{"compound": "HoCuS2(101) surface", "space_group": "Pnma, no. 62", "system": "S termination above Cu", "method": "r2SCAN", "surface energy [J/m²]": 0.55}